DFT results

crystal; symmetry; functional; result
tetragonal Ba2HfTiO6; P4mm, No. 99; HSE06; "unit cell volume 137.4 Å³; number of formula units Z 1; volume per atom 13.74 Å³"
hexagonal GaSn4Sb; P6_3mc, No. 186; r2SCAN+rVV10; cell volume V (12 atoms) 393.7 Å³
tetragonal Au5Al; P4/mmm, No. 123; EAM (force field); volume of the conventional unit cell (6 atoms) 104.0 Å³
Bi2Mg8Te5; I-4m2; r2SCAN+rVV10; "unit cell volume (Z = 2) 973.5 Å³; volume per atom 32.45 Å³"